Crystal; Space group; Case; Method; Remark; Result
Au2GeTe3; Cmc21, no. 36; -; LDA; doubtful: it includes the strain energy of another functional's geometry; formation energy from the elements 0.03 eV/atom
C14H12Cl3N5Os; C2/c, no. 15; -; r²SCAN+rVV10; -; closest Os–Cl contact distance 2.36 Å
NpI5; P-1, no. 2; -; r²SCAN+rVV10; -; "cohesive energy Ec 2.83 eV/atom; D_calc 5.41 g/cm3; ΔHf (incl. SOC) -0.803 eV/atom"
LaCuP; I41md; on the lattice of LaRhP; GGA-PBEsol; -; calculated VBM–CBM gap 0.00 eV
Ba2Pd3Zn; Pmm2, no. 25; -; r²SCAN; -; "absorptive part of the interband relative permittivity at 3 eV 9.6; absorptive part of the interband relative permittivity at 5 eV 4.0"
FrEuPS4; P21/m; -; r²SCAN+rVV10; -; "electron mass parallel to the b-axis 0.58 m₀; effective electron mass at 3° to the c direction 0.63 m₀; electron eff. mass (3° off the (100) normal) 0.79 m₀"
AgAlP2S6; P-31c, no. 163; -; MPB, on r²SCAN with the gap of HSE06; -; shortest wavelength with anomalous dispersion in a waveguide 644 nm
Y2Zn4Ga3Al; P-4m2; -; r²SCAN; -; mean imaginary dielectric constant ε₂ due to interband transitions at wavelengths of 800 to 2500 nm 26